{"compound": "trigonal ordered HfPtSe₃.₅Te₀.₅", "space_group": "P3m1, No. 156", "system": "at 8 GPa", "method": "rVV10", "softest optical mode frequency at q = 0 (negative if unstable) [cm^-1]": 32.04}
{"compound": "MoGeO2", "space_group": "R-3m", "system": "-3% uniaxial strain along [11-20]", "method": "PBEsol", "softest optical mode frequency at q = 0 (negative if unstable) [cm^-1]": 74.74}
{"compound": "HgZn7S6Te2", "space_group": "P3m1", "system": "+3% biaxial strain in the (0001) plane", "method": "r2SCAN", "softest optical mode frequency at q = 0 (negative if unstable) [cm^-1]": 21.64, "directionally averaged lattice thermal conductivity κ_L at 300 K [W/(m·K)]": 2.660, "κ_L perpendicular to c at 300 K [W/(m·K)]": 3.214, "mean κ_lat of the monoisotopic crystal at T = 300 K [W/(m·K)]": 2.716}
{"compound": "trigonal SrCu₂GeO₄", "space_group": "P3₂21, No. 154", "method": "MACE-MPA-0+D3(BJ) (machine-learned potential)", "softest optical mode frequency at q = 0 (negative if unstable) [cm^-1]": 60.18}
{"compound": "tetragonal Mg-Sc-Ni compound Mg₂ScNi₃", "space_group": "P4/mmm, No. 123", "method": "r2SCAN", "softest optical mode frequency at q = 0 (negative if unstable) [cm^-1]": 116.8}
{"compound": "trigonal lanthanum lutetium oxide La₂LuO₃", "space_group": "P-3m1, No. 164", "method": "MACE-MPA-0 (machine-learned potential)", "softest optical mode frequency at q = 0 (negative if unstable) [cm^-1]": 64.93}
{"compound": "Ta2MoZn", "space_group": "P4/mmm", "method": "PBEsol", "softest optical mode frequency at q = 0 (negative if unstable) [cm^-1]": 105.6, "basal-plane ρ_e-ph at 300 K [uOhm cm]": 16.02, "ρ_ph(300 K) along c [uOhm cm]": 15.77, "e-ph coupling constant": 0.212, "conduction-electron mean free path at 300 K [nm]": 12.29}
{"compound": "hexagonal chromium nitride Cr₃N", "space_group": "P-6m2, No. 187", "method": "PBEsol", "softest optical mode frequency at q = 0 (negative if unstable) [cm^-1]": -73.55}
{"compound": "monoclinic GaSbO₄", "space_group": "P2₁/c, No. 14", "method": "MACE-MPA-0 (machine-learned potential)", "softest optical mode frequency at q = 0 (negative if unstable) [cm^-1]": 123.8}
{"compound": "monoclinic Na₂Ga₂O₂SSe", "space_group": "Pm, No. 6", "system": "(001) in-plane biaxial strain of -2%", "method": "PBEsol", "softest optical mode frequency at q = 0 (negative if unstable) [cm^-1]": 71.05, "mean clamped-ion dielectric constant": 4.077, "n_∞ (orientational average)": 2.019}
{"compound": "TiCu4Al", "space_group": "Cmmm", "method": "EAM (force field)", "softest optical mode frequency at q = 0 (negative if unstable) [cm^-1]": -53.96}
{"compound": "tetragonal Ta-Rh compound TaRh", "space_group": "P4/nmm, No. 129", "method": "PBEsol", "softest optical mode frequency at q = 0 (negative if unstable) [cm^-1]": 120.4}
{"compound": "tetragonal CdZn₂SSe₂", "space_group": "I-4m2, No. 119", "method": "PBEsol", "softest optical mode frequency at q = 0 (negative if unstable) [cm^-1]": 46.50}
{"compound": "orthorhombic zinc gallium germanide ZnGa₃Ge₄", "space_group": "Imm2, No. 44", "method": "PBEsol", "softest optical mode frequency at q = 0 (negative if unstable) [cm^-1]": -35.78}
{"compound": "Nb₂InC MAX phase", "method": "PET-OMat-S (machine-learned potential)", "softest optical mode frequency at q = 0 (negative if unstable) [cm^-1]": 65.26}
{"compound": "rhombohedral lanthanum cobalt nickel oxide La₂CoNiO₆", "space_group": "R-3, No. 148", "system": "sheared by +1.2% between the [11-20] and [1-100] axes", "method": "MACE-MPA-0 (machine-learned potential)", "softest optical mode frequency at q = 0 (negative if unstable) [cm^-1]": 36.13}
{"compound": "triclinic C₅H₅BrNO₄Re", "space_group": "P-1, No. 2", "system": "at 3 GPa", "method": "rVV10", "softest optical mode frequency at q = 0 (negative if unstable) [cm^-1]": 31.55}
{"compound": "W2RuCu", "space_group": "Cmmm", "method": "PBEsol", "softest optical mode frequency at q = 0 (negative if unstable) [cm^-1]": 49.91, "e-ph coupling constant": 0.440, "conduction-electron mean free path at 300 K [nm]": 7.490}
{"compound": "tetragonal titanium palladium antimonide TiPd₅Sb", "space_group": "P4/mmm, No. 123", "method": "PBEsol", "softest optical mode frequency at q = 0 (negative if unstable) [cm^-1]": 101.5, "basal-plane ρ_e-ph at 300 K [uOhm cm]": 41.02, "ρ_ph(300 K) along c [uOhm cm]": 70.67, "e-ph coupling constant": 0.188, "conduction-electron mean free path at 300 K [nm]": 8.822}
{"compound": "AlBN2", "space_group": "P3m1", "method": "r2SCAN", "softest optical mode frequency at q = 0 (negative if unstable) [cm^-1]": 318.2, "directionally averaged lattice thermal conductivity κ_L at 300 K [W/(m·K)]": 23.68, "κ_L perpendicular to c at 300 K [W/(m·K)]": 17.46, "κ_L,c(300 K) [W/(m·K)]": 36.11, "mean κ_lat of the monoisotopic crystal at T = 300 K [W/(m·K)]": 23.83}
{"compound": "monoclinic ordered GaTa₀.₅Nb₀.₅O₄", "space_group": "P2, No. 3", "method": "SevenNet-0+D3(BJ) (machine-learned potential)", "softest optical mode frequency at q = 0 (negative if unstable) [cm^-1]": 116.2}
{"compound": "Ru5Ge", "space_group": "P2/m", "method": "r2SCAN", "softest optical mode frequency at q = 0 (negative if unstable) [cm^-1]": 52.18}
{"compound": "orthorhombic ordered Sr₂Cu₃Al₀.₅Ga₀.₅", "space_group": "Fmm2, No. 42", "method": "PET-OMAD-S (machine-learned potential)", "softest optical mode frequency at q = 0 (negative if unstable) [cm^-1]": 53.35}
{"compound": "rhombohedral Be₃ZnS₃Se", "space_group": "R3m, No. 160", "method": "PET-MAD-S 1.6+D3(BJ) (machine-learned potential)", "softest optical mode frequency at q = 0 (negative if unstable) [cm^-1]": 70.72, "directionally averaged lattice thermal conductivity κ_L at 300 K [W/(m·K)]": 28.37, "κ_L perpendicular to c at 300 K [W/(m·K)]": 37.63, "κ_L,c(300 K) [W/(m·K)]": 9.851, "mean κ_lat of the monoisotopic crystal at T = 300 K [W/(m·K)]": 30.20}
{"compound": "tetragonal ordered In₀.₇₅Al₀.₂₅P", "space_group": "I-42m, No. 121", "method": "r2SCAN", "softest optical mode frequency at q = 0 (negative if unstable) [cm^-1]": 77.95, "mean clamped-ion dielectric constant": 8.931, "n_∞ (orientational average)": 2.989}
{"compound": "cubic barium strontium silicide BaSrSi", "space_group": "F-43m, No. 216", "method": "r2SCAN", "softest optical mode frequency at q = 0 (negative if unstable) [cm^-1]": 99.10}
{"compound": "InBPAs", "space_group": "Pmm2", "method": "r2SCAN", "softest optical mode frequency at q = 0 (negative if unstable) [cm^-1]": 30.52}
{"compound": "rhombohedral niobium titanium carbide Nb₂Ti₂C₃", "space_group": "R3m, No. 160", "method": "PET-OMAD-S (machine-learned potential)", "softest optical mode frequency at q = 0 (negative if unstable) [cm^-1]": 99.64}
{"compound": "cubic gold niobium fluoride AuNbF₆", "space_group": "Fm-3m, No. 225", "method": "SevenNet-l3i5+D3(BJ) (machine-learned potential)", "softest optical mode frequency at q = 0 (negative if unstable) [cm^-1]": -28.99}
{"compound": "triclinic NbTe₂Br₂", "space_group": "P-1, No. 2", "system": "(001) in-plane biaxial strain of +4.5%", "method": "r2SCAN+D3(BJ)", "softest optical mode frequency at q = 0 (negative if unstable) [cm^-1]": 48.13}
{"compound": "AlB2-type CrB₂", "system": "+2.25% (11-20) biaxial strain, out-of-plane dimension fixed", "method": "PBEsol", "softest optical mode frequency at q = 0 (negative if unstable) [cm^-1]": 385.4}
{"compound": "AuMg4", "space_group": "I4/mmm", "method": "r2SCAN", "softest optical mode frequency at q = 0 (negative if unstable) [cm^-1]": 81.92}